DFT results

CoB2O4 (space group I-4) was studied in PBE0, where its electronic band gap at the PBE0 level equals 5.79 eV.
Within PBE0, SrMnCl₄ (space group I4₁/a) is found to have an electronic band gap at the PBE0 level of 6.72 eV.